Calculated properties

crystal & space group & system & functional & remark & result & experiment \\
\hline
Sr5BaSSe3Te2 & Cm, #8 & uniaxially strained by -2.4% along [100] & DD-RSH-CAM & - & calculated electronic band gap 3.24 eV & - \\
GaTlTe2 & I4/mcm, #140 & T/K = 300 & r2SCAN+rVV10 & - & cubic anharmonic force as a percentage of the harmonic force at classical thermal displacements 21; % of heat-carrying phonon scattering from 4ph processes 27; wave-like tunneling share of κL in percent 10 & - \\
CoMn2B2 & Cmmm, #65 & (041) slab & DFT-r2SCAN & - & work function φ 4.53 eV & - \\
P-43m Cu3TaSe4(100) on Pm-3m BaSnO3(100) & - & - & r2SCAN+rVV10 & - & work of separation W_sep 0.798 J/m²; shortest nearest-neighbor distance across the interface 2.00 Å; interface dipole potential step ΔV 0.436 eV & - \\
Bi4SeS5 & C2/m, #12 & hydrogen at an interstitial site (H_i) & the study of a defect in HSE06 (with r2SCAN+rVV10's lattice and size correction) & - & E_f(H_i⁺, EF = E_VBM) from HSE06 referenced to H2(g) -0.49 eV & - \\
tetragonal Nb5Ge3 & - & (100) in-plane biaxial strain of +0.5% & DFT-PBEsol & - & average volume per atom 16.6 A^3/atom & - \\
OsCd2NaO6 & P21/c, #14 & - & DFT-r2SCAN & - & energy above the convex hull 39 meV atom⁻¹; cohesion energy 4.11 eV atom⁻¹; density 7.13 g/cm^3; formation energy per atom including spin-orbit coupling -1.275 eV atom⁻¹ & - \\
Zn2Ni9Fe & P4/mmm, #123 & - & DFT-r2SCAN & - & shear modulus 86.3 GPa; Young's modulus 226 GPa; negative ratio of transverse to axial strain 0.31; density 9.03 g/cm^3; bulk modulus 197 GPa; elastic anisotropy index Aᵁ 1.4 & - \\
Ba2ZnBi2 (010)/Ca2V2O7 (101) interface & - & - & r2SCAN+rVV10 & - & work of separation W_sep 0.549 J/m²; shortest nearest-neighbor distance across the interface 2.57 Å; interface dipole potential step ΔV -0.542 eV & - \\
CuAg2NiO4 & P2/m, #10 & - & PBEsol+SOC & - & net magnetic moment μ 0.21 Bohr magnetons per atom & - \\
Pd4Zr3 & R-3, #148 & - & DFT-r2SCAN & - & bulk resistivity times mean free path along the axis where the product is largest 27.8 ×10⁻¹⁶ Ω m² & - \\
TiPbO3 & C2/c, #15 & oxygen vacancy (VO), 8f position, fractional coordinates 0.1, 0.32, 0.42, synthesis conditions most favouring the defect & r2SCAN with HSE06 band edges & further charges may be stable & formation energy for EF in the middle of the band gap 0.42 eV & - \\
skutterudite Pt4UGe12 & - & - & DFT-r2SCAN & - & partial DOS of U 6d states at EF per eV and U atom 0.37; partial DOS of U 5f states at EF per eV and U atom 1.06; partial DOS of Pt 5d states at EF per eV and Pt atom 0.14; partial DOS of Ge 4s states at EF per eV and Ge atom 0.038; partial DOS of Ge 4p states at EF per eV and Ge atom 0.49 & - \\
In2Te3 & Cc, #9 & - & HSE06 with spin–orbit coupling & - & ni at 600 K 5.5e+14 per cm³; ni at 900 K 4.3e+16 per cm³ & - \\
PbOHI & Pnma, #62 & chlorine substituting for oxygen (ClO), in equilibrium with the competing phases the host would decompose into & r2SCAN with HSE06 band edges & - & formation energy at the VBM for charge state +1 0.51 eV; formation energy at the VBM for charge state 0 3.18 eV; formation energy at the VBM for charge state -1 4.75 eV & - \\
AgPdMg2 & P4/mmm, #123 & - & DFT-r2SCAN & - & Im ε_inter at ħω = 3 eV 5.8; Im ε_inter at ħω = 5 eV 3.6 & - \\
half-Heusler ZnLiAs & F-43m, #216 & - & DFT-r2SCAN & - & distance between the nearest lithium and arsenic atoms 2.56 Å; distance between the nearest zinc and arsenic atoms 2.56 Å & - \\
Cu2BaSiSe4 & I222, #23 & - & r2SCAN+rVV10 & - & average Bader volume of Ba 27.2 Å3; average Bader volume of Cu 16.9 Å3; average Bader volume of Si 8.3 Å3; average Bader volume of Se 32.1 Å3 & - \\
Sn2CuCa2 & C2/m, #12 & - & DFT-r2SCAN & - & K0 52 GPa & - \\
C17H17N3Zn & C2/c, #15 & - & r2SCAN+rVV10 & - & 2p orbital population per N atom (occupied states) 3.4; occupied N 2p band center relative to the valence band maximum -4.66 eV; 1s orbital population per H atom (occupied states) 0.7; occupied H 1s band center relative to the valence band maximum -6.51 eV; 3d orbital population per Zn atom (occupied states) 9.9; occupied Zn 3d band center relative to the valence band maximum -4.39 eV & - \\
YLuO3 & P2/m, #10 & - & GAM & - & average volume per atom 13.8 A^3/atom & - \\
NbO5As & P4/n, #85 & arsenic vacancy (VAs) & r2SCAN with HSE06 band edges & further charges may be stable & charge-state transition level (2-/-) referenced to the VBM 2.84 eV; charge-state transition level (2-/-) under the CBM 1.99 eV; charge-state transition level (3-/2-) referenced to the VBM 2.85 eV; charge-state transition level (3-/2-) under the CBM 1.98 eV; charge-state transition level (5-/3-) referenced to the VBM 3.11 eV; charge-state transition level (5-/3-) under the CBM 1.73 eV & - \\
RhLi4GeO6 & C2, #5 & - & DFT-r2SCAN & - & energy above the convex hull 2 meV atom⁻¹; cohesion energy 4.58 eV atom⁻¹; density 4.76 g/cm^3 & - \\
NiRb4F6 & R-3c, #167 & - & r2SCAN+U & - & energy above the convex hull 16 meV atom⁻¹; density 4.14 g/cm^3 & - \\
K6O2Br4 & R-3c, #167 & - & DFT-HSE06 & - & calculated lowest direct bandgap 2.39 eV & - \\
GaS & Pnnm, #58 & - & DFT-r2SCAN & - & n-type DOS effective mass 1.9 m_0; effective conduction band density of states (300 K) 6.4e+19 per cm³; energy difference between the first and second conduction bands 0.00 eV; effective mass (holes) 0.74 m_0; density-of-states mass md* for holes 1.3 m_0; valence-band effective DOS at 300 K 3.7e+19 per cm³ & - \\
CaB12H12 & C2/c, #15 & - & r2SCAN shifted to the HSE06 gap & - & refractive index at 589 nm for light polarized nearly perpendicular to the ab plane 1.84; refractive index along the b axis at 589 nm 1.87; refractive index at 589 nm for light polarized at 3° to a 1.87 & - \\
beta-CuI & P-3m1, #164 & - & r2SCAN+rVV10 & - & density 6.04 g/cm^3; cohesion energy 2.97 eV atom⁻¹ & CuI (F-43m): cohesive energy 2.65 eV per atom; CuI (marshite, F-43m): density 5.63 g/cm³ \\
V2AuN & R-3m & - & DFT-r2SCAN & The state that began with all its spins parallel has lost its moments, and lies 21 meV per spin above this order in r2SCAN, which is far less than parallel spins do in the model. So its spins don't follow the model, and none of these values can be relied on & antiferromagnetic transition temperature 281 K; mean-field ordering temperature 407 K; Weiss temperature θW -781 K; spin-wave bandwidth 243 meV; fastest spin-wave speed 94 km s⁻¹ & - \\
Rb2GeS3 & C2/m, #12 & - & r2SCAN+rVV10 & - & shear modulus 7.1 GPa; Young's modulus 19.0 GPa; negative ratio of transverse to axial strain 0.34; density 3.14 g/cm^3; bulk modulus 19.7 GPa; elastic anisotropy index Aᵁ 8.1 & - \\
alpha-cristobalite GeO2 & P41212, #92 & (101) slab, 12.3 Å thick film & HISS & - & calculated smallest direct gap 6.150 eV & bulk GeO2 (rutile, P42/mnm): band gap 4.68 eV \\
Co2LaAsN & Cmcm, #63 & - & DFT-r2SCAN & - & 5d orbital population per La atom (occupied states) 1.8; La 5d-band center vs. EF (occupied states) -3.21 eV; 4f orbital population per La atom (occupied states) 0.3; La 4f-band center vs. EF (occupied states) -2.15 eV; 3d orbital population per Co atom (occupied states) 7.7; Co 3d-band center vs. EF (occupied states) -2.35 eV & - \\